Computed values

## Na2HgSnSe4 (I-4, #82)
r2SCAN+rVV10 results
E above hull: 45 meV/atom
E_coh: 2.89 eV/atom
crystallographic density D_x: 4.74 g/cm³
spin-orbit-corrected formation energy per atom: -0.732 eV/atom

## BaLu2Te4 (Pnma)
r2SCAN+rVV10 results
E above hull: 0.0 meV/atom
E_coh: 4.81 eV/atom
crystallographic density D_x: 6.98 g/cm³
spin-orbit-corrected formation energy per atom: -1.744 eV/atom

## CsKNbF6 (P-31c, #163)
r2SCAN results
E above hull: 43 meV/atom
E_coh: 4.70 eV/atom
crystallographic density D_x: 3.11 g/cm³

## defect chalcopyrite CdAl2Se4 (I-4)
r2SCAN+rVV10 results
E above hull: 0.0 meV/atom
E_coh: 3.76 eV/atom
crystallographic density D_x: 4.48 g/cm³
experimental value: density 4.54 g/cm³ (tetragonal, chalcopyrite type, calculated from X-ray cell)

## NbSe2Br2 (P-1, #2)
r2SCAN+rVV10 results
E above hull: 0.0 meV/atom
E_coh: 3.93 eV/atom
crystallographic density D_x: 5.23 g/cm³

## RbK5Cl6 (C2/m, #12)
r2SCAN+rVV10 results
E above hull: 4 meV/atom
E_coh: 3.39 eV/atom
crystallographic density D_x: 2.20 g/cm³

## Pb7Fe7F34 (P-1, #2)
r2SCAN+U results
E above hull: 4 meV/atom
crystallographic density D_x: 6.04 g/cm³
spin-orbit-corrected formation energy per atom: -2.559 eV/atom

## KAtBr4 (I4/mcm, #140)
r2SCAN+rVV10 results
E above hull: 0.0 meV/atom
crystallographic density D_x: 4.29 g/cm³
spin-orbit-corrected formation energy per atom: -0.844 eV/atom

## Cs3Ca2At2Cl5 (I4/mmm, #139)
r2SCAN+rVV10 results
E above hull: 0.0 meV/atom
crystallographic density D_x: 4.08 g/cm³
spin-orbit-corrected formation energy per atom: -2.333 eV/atom

## Sr3Fe2O5 (Immm, #71)
r2SCAN+U results
E above hull: 15 meV/atom
crystallographic density D_x: 5.18 g/cm³

## Rb2CuCl2F2 (Immm, #71)
r2SCAN results
E above hull: 50 meV/atom
E_coh: 3.44 eV/atom
crystallographic density D_x: 3.74 g/cm³

## TlCdUCl6 (P-31c)
r2SCAN+U results
E above hull: 53 meV/atom
crystallographic density D_x: 4.31 g/cm³

## Rb6Ba4Cu12Se13 (Im-3, #204)
r2SCAN+rVV10 results
E above hull: 26 meV/atom
E_coh: 3.82 eV/atom
crystallographic density D_x: 5.40 g/cm³

## C8H4N16O2 (P2_1/c, #14)
r2SCAN+rVV10 results
E above hull: 601 meV/atom
E_coh: 4.77 eV/atom
crystallographic density D_x: 1.81 g/cm³

## AgPdO2 (Pmna, #53)
r2SCAN results
E above hull: 52 meV/atom
E_coh: 3.55 eV/atom
crystallographic density D_x: 7.59 g/cm³

## Rb2KUCl6 (C2/m, #12)
r2SCAN+U results
E above hull: 30 meV/atom
crystallographic density D_x: 3.12 g/cm³

## C4H2CoN2O5S (P21)
r2SCAN+rVV10 results
E above hull: 186 meV/atom
E_coh: 5.18 eV/atom
crystallographic density D_x: 2.56 g/cm³

## C28H16Cu2FeN12 (P-1, #2)
r2SCAN+rVV10 results
E above hull: 283 meV/atom
E_coh: 5.36 eV/atom
crystallographic density D_x: 1.80 g/cm³

## AgCo(SeO4)2 (C2/m)
r2SCAN+U results
E above hull: 4 meV/atom
crystallographic density D_x: 4.72 g/cm³

## PdRuF6 (P-31c, #163)
r2SCAN results
E above hull: 7 meV/atom
E_coh: 3.74 eV/atom
crystallographic density D_x: 5.15 g/cm³

## RbNaHgI4 (P21/m)
r2SCAN+rVV10 results
E above hull: 34 meV/atom
E_coh: 2.25 eV/atom
crystallographic density D_x: 4.77 g/cm³
spin-orbit-corrected formation energy per atom: -1.023 eV/atom

## Rb2ZnSnCl6 (P1)
r2SCAN+rVV10 results
E above hull: 38 meV/atom
E_coh: 3.19 eV/atom
crystallographic density D_x: 3.15 g/cm³
spin-orbit-corrected formation energy per atom: -1.723 eV/atom

## Cu3MnV4O14 (P1, #1)
r2SCAN+U results
E above hull: 5 meV/atom
crystallographic density D_x: 3.76 g/cm³

## Rb2Ca2NpO6 (C2/m)
r2SCAN results
E above hull: 32 meV/atom
E_coh: 5.32 eV/atom
crystallographic density D_x: 4.83 g/cm³
spin-orbit-corrected formation energy per atom: -2.889 eV/atom